anatase TiO2 [I41/amd], Bi on Ti's site by r²SCAN with HSE06 band edges → (+1/-1) transition level above the valence band 2.45 eV, (+1/-1) transition level below the conduction band 1.19 eV
scandium(III) telluride [Fddd, No. 70], interstitial Li atom by HSE06 hybrid DFT → (+1/0) donor level above the valence band 0.61 eV, donor ionization energy (+1/0) 0.00 eV